Crystal	Symmetry	System	Method	Remark	Result
CoPdTeO6	P-31c	at 300 K	r²SCAN+U	-	lattice thermal conductivity (a) 17 W/(m K); lattice thermal conductivity (b) 17 W/(m K); lattice thermal conductivity (c) 8.3 W/(m K)
rhombohedral AgScO₂(011̄2)/orthorhombic ScAlN₂(010) [wurtzite (10-10)] interface	-	-	r²SCAN+rVV10	-	work of separation 1.45 J/m²; shortest distance across 2.18 Å; interface dipole 0.638 eV
MgAgAs-type ErAuSn	-	-	DFT-r2SCAN	-	vibrational free energy (50 K) 20 meV/atom; vibrational free energy (100 K) 13 meV/atom; vibrational free energy (200 K) -14 meV/atom; vibrational free energy (298 K) -52 meV/atom; vibrational free energy (600 K) -215 meV/atom; vibrational free energy (1000 K) -491 meV/atom
amorphous La₀.₅Nb₀.₁₉Si₀.₁₇Bi₀.₁₄O₁.₇₇₅	-	-	r²SCAN+rVV10	a learned potential made the glass	Cahill-Pohl minimum thermal conductivity at 300 K 0.72 W/(m K); Cahill-Pohl minimum thermal conductivity at high temperature 0.77 W/(m K); longitudinal speed of sound 4.26 km/s; transverse speed of sound 2.14 km/s
Cmcm TiSi2(010) on Fm-3m Ca(100)	-	-	r²SCAN+rVV10	-	work of separation 2.33 J/m²; shortest distance across 2.89 Å; contact potential 2.46 eV
rhombohedral P₂TeS₆	R3, no. 146	-	r²SCAN+rVV10	without LO-TO splitting	highest zone-center phonon 568 cm-1
CaNbSbO6	Cm	-	WC	doubtful	hole mass (harmonic mean over directions) 2.402 m_e
alpha-Al₂O₃	-	nitrogen–fluorine complex (N_O–F_O)	DFT-r2SCAN	F_O–N_O(+4) may not be converged; the host may rearrange around F_O–N_O(+4)	transition level above valence band (+4/+3) -0.47 eV
VWO4	I41md	-	r²SCAN+U	-	largest atomic moment 1.60 μB; magnetisation 0.53 T; size of the spin polarisation at Fermi level 100 %; lead of parallel spins over the best other order 36.3 meV per magnetic atom
monoclinic SrB₂Se₄	Cc, no. 9	-	DFT-r2SCAN	-	elastic constant (C11) 43.5 GPa; elastic constant (C12) 23.2 GPa; elastic constant (C13) 20.0 GPa; elastic constant (C22) 45.5 GPa; elastic constant (C23) 24.0 GPa; elastic constant (C33) 72.6 GPa
Ba2CaWO6	I4/m	F on O's site, site 8h at 0.24 0.3 0, in the growth that favours it most	r²SCAN with HSE06 band edges	further charges may be stable	formation energy with Fermi level in mid gap -0.78 eV
P63/mmc Sr(10-10) on P-3m1 CaMg2Bi2(10-11)	-	-	r²SCAN+rVV10	-	shortest distance across 3.17 Å; interface dipole -0.363 eV
monoclinic Ba₂AuP₂	C2/m, no. 12	-	r²SCAN+rVV10	-	mean Bader basin volume (Ba) 26.9 Å³; mean Bader basin volume (Au) 25.8 Å³; mean Bader basin volume (P) 28.5 Å³
ZnSe	P-3m1	wavelength: 589	DFT-HSE06	-	refractive index at 589 nm on HSE06's bands 2.15; birefringence at 589 nm on HSE06's bands 0.106
Ba3Rh2MoO9	P63/mmc	-	DFT-r2SCAN	-	mean Bader basin volume (Ba) 21.6 Å³; mean Bader basin volume (Rh) 11.4 Å³; mean Bader basin volume (Mo) 8.5 Å³; mean Bader basin volume (O) 11.9 Å³
hexagonal UPtSn	P6̄2m, no. 189	-	DFT-r2SCAN	-	states at Fermi level with spin-orbit coupling 0.70 per eV per atom